DFT results

At the r2SCAN level, Hf2PbC (space group P63/mmc) shows a DOS at E_F with SOC of 0.36 per eV per atom.

At the PBEsol+DMFT level, Co4Ni3Cu (space group P2/m) shows a max. long-lived d moment (PM state) of 1.021 μ_B, a largest instantaneous d-shell magnetic moment of 1.661 μ_B and a quasiparticle mass enhancement factor m*/m_b of 2.393.

At the r2SCAN+rVV10 level, Cs3LaPm2S6 (space group C2/m) shows an electron effective mass at 2° from c* of 0.60 mₑ and a conduction-band effective mass normal to that direction of 0.50 mₑ.

At the r2SCAN level, MnPt2Al4 (space group R-3m) shows an elastic stiffness constant C11 of 268 GPa, an elastic stiffness constant C12 of 118 GPa, an elastic stiffness constant C13 of 76.4 GPa, an elastic stiffness constant C33 of 274 GPa, an elastic stiffness constant C44 of 65.6 GPa and an elastic stiffness constant C14 of -21.1 GPa.

According to an estimate of Ce³⁺'s light (r2SCAN+U ΔSCF and a learned potential's force constants), LiBaGaN2 (space group P21/c) has an estimated ΔE_Stokes(Ce³⁺) of 0.49 eV and an estimated FWHM of each of the two Ce³⁺ emission bands at 300 K of 286 meV.

According to HSE06, LiBaInSb2 (space group I-4m2) has a theoretical energy gap of 0.5 eV.

According to r2SCAN+rVV10, Sc2Te3 (space group R-3) (temperature: 600 K) has a third-order anharmonic force in classically sampled thermal configurations as a percent of the harmonic force of 27, a percentage contribution of four-phonon processes to the scattering of heat-carrying phonons of 9 and a coherence contribution to lattice thermal conductivity in percent of 10.

According to r2SCAN+rVV10, C15H18N2O2S (space group P-1) has an E_f of -0.2 eV atom⁻¹.

According to r2SCAN+rVV10, Ba2LaTe3 (space group P-3m1) has a 5p-projected electron count per Ba site in the occupied bands of 6.0, a DOS-weighted average of E − E_F over occupied Ba 5p states of -14.52 eV, a 5d-projected electron count per La site in the occupied bands of 2.1, a 4f-projected electron count per La site in the occupied bands of 0.2, a DOS-weighted average of E − E_F over occupied La 4f states of -2.64 eV and a 5s-projected electron count per Te site in the occupied bands of 1.8.

According to r2SCAN, Mg2PdF8 (space group C2/m) has an rms vibrational amplitude of magnesium along a single axis at T = 0 K of 0.052 Å, an rms vibrational amplitude of palladium along a single axis at T = 0 K of 0.033 Å and an rms vibrational amplitude of fluorine along a single axis at T = 0 K of 0.061 Å.

According to r2SCAN+rVV10, BaAgBi (space group P63/mmc) has a reflectivity at 450 nm of 42 %, a reflectivity at 550 nm of 55 %, a reflectivity at 633 nm of 51 % and a reflectivity at 650 nm of 50 %.

According to r2SCAN+U+rVV10, Na2Co2(C2O4)3·2H2O (space group P21/c) has a bulk modulus B of 34 GPa.